Computed values

r²SCAN predicts that Al4NP2Sb (space group P1) has a unit-cell volume of 322.7 Å³ and a number of formula units Z of 2.
MACE-MPA-0 (machine-learned potential) gives Hf2GeSiO8 (space group Cmmm) a unit-cell volume of 256.1 Å³ and a number of formula units Z of 2.